Crystal & Symmetry & Case & Theory & Remark & Result \\
\hline
LiCaHg & Cmcm & - & r2SCAN meta-GGA & - & N_3d(EF) of Ca in states/(eV·Ca atom) 0.65; N_5d(EF) of Hg in states/(eV·Hg atom) 0.007 \\
bulk 2H-WS2 & - & Au_i migration, q = +1 & CCSD(T) embedded in RPA+ & r2SCAN's barrier changed by -0.10 eV from the smaller supercell to the larger, so it may not be converged in the cell's size; The program warned of gap_may_close; The program warned of embedding_orbital_count_uncertain and gap_may_close; this method missed its lab check & migration energy barrier Em within the (0 0 1) plane 0.35 eV \\